compound & symmetry & theory & result \\
\hline
C17H18Br2N2O & C2/c, No. 15 & r2SCAN+rVV10 & nearest neighbours (C–H) 1.08 Å; nearest neighbours (C–O) 1.24 Å; nearest neighbours (C–C) 1.38 Å; nearest neighbours (C–N) 1.38 Å; nearest neighbours (C–Br) 1.91 Å \\
Co5CrO12 & P-1, No. 2 & r2SCAN+U+rVV10 & nearest neighbours (Co–O) 1.86 Å; nearest neighbours (Cr–O) 1.88 Å \\
Cs4KAg3F12 & I4/mmm, No. 139 & r2SCAN & nearest neighbours (Ag–F) 2.03 Å; nearest neighbours (K–F) 2.41 Å; nearest neighbours (Cs–F) 3.19 Å \\
C12H19NO7 & P21, No. 4 & r2SCAN+rVV10 & nearest neighbours (H–O) 0.98 Å; nearest neighbours (H–N) 1.01 Å; nearest neighbours (C–H) 1.08 Å; nearest neighbours (C–O) 1.21 Å \\
AgCu6VMo5O24 & P1, No. 1 & r2SCAN+U & nearest neighbours (V–O) 1.62 Å; nearest neighbours (Mo–O) 1.71 Å; nearest neighbours (Cu–O) 1.90 Å; nearest neighbours (Ag–O) 2.23 Å \\
LaAu8Zn4 & I4/mmm, No. 139 & r2SCAN & nearest neighbours (Zn–Zn) 2.68 Å; nearest neighbours (Au–Zn) 2.70 Å; nearest neighbours (La–Au) 3.13 Å \\
La4TiO4Se4 & C2/m & r2SCAN & nearest neighbours (Ti–O) 1.89 Å; nearest neighbours (La–O) 2.36 Å; nearest neighbours (Ti–Se) 2.68 Å; nearest neighbours (La–Se) 3.13 Å \\
MgIn2CrF6 & I4/mmm, No. 139 & r2SCAN+U & nearest neighbours (Cr–F) 1.98 Å; nearest neighbours (Mg–F) 2.00 Å; nearest neighbours (In–F) 2.91 Å \\
LiTb2CuO2Se2 & P-4m2, No. 115 & r2SCAN & nearest neighbours (Tb–O) 2.25 Å; nearest neighbours (Cu–Se) 2.49 Å; nearest neighbours (Li–Se) 2.49 Å \\
RbPbSbO4 & P21/m & r2SCAN & nearest neighbours (Sb–O) 1.86 Å; nearest neighbours (Pb–O) 2.25 Å; nearest neighbours (Rb–O) 2.75 Å \\
Ra2CoF6 & I4/mmm & r2SCAN+U & nearest neighbours (Co–F) 1.96 Å; nearest neighbours (Ra–F) 2.68 Å \\
cupric tetrafluoroborate & C2/m, No. 12 & r2SCAN+U+rVV10 & nearest neighbours (B–F) 1.34 Å; nearest neighbours (Cu–F) 1.89 Å \\
Cs3PuCl7 & Cm, No. 8 & r2SCAN+rVV10 & nearest neighbours (Pu–Cl) 2.58 Å; nearest neighbours (Cs–Cl) 3.36 Å \\
Ba2AsTe5 & Cm, No. 8 & r2SCAN+rVV10 & nearest neighbours (As–Te) 2.63 Å; nearest neighbours (Te–Te) 2.80 Å; nearest neighbours (Ba–Te) 3.57 Å \\
Pd3Ag7 & C2/m, No. 12 & r2SCAN & nearest neighbours (Pd–Ag) 2.82 Å; nearest neighbours (Ag–Ag) 2.84 Å \\
Cs8Sb2Se & Immm, No. 71 & r2SCAN+rVV10 & nearest neighbours (Cs–Se) 3.54 Å; nearest neighbours (Cs–Cs) 3.80 Å; nearest neighbours (Cs–Sb) 3.86 Å \\